Simulation summary

* Ta3NiRu2 [Cmmm]: r2SCAN energy above the convex hull 88 meV atom⁻¹, cohesive energy of the solid 7.15 eV atom⁻¹, DOS(E_F) 0.54 per eV per atom, γ_band 7.68 mJ/(mol K²), crystal density 14.6 g/cm3, formation energy per atom including spin-orbit coupling -0.305 eV atom⁻¹